According to r2SCAN+rVV10, a random solid solution of Pt0.75Mo0.25Se2 (space group P-3m1) has a mean magnitude of m_s(Mo) inside atomic spheres of 0.56 μ_B.

According to r2SCAN+U, a random solid solution of GdV0.75Fe0.25O3 (space group Pnma) has a mean magnitude of m_s(Gd) inside atomic spheres of 6.85 μ_B, a mean magnitude of m_s(V) inside atomic spheres of 1.45 μ_B and a mean magnitude of m_s(Fe) inside atomic spheres of 3.93 μ_B.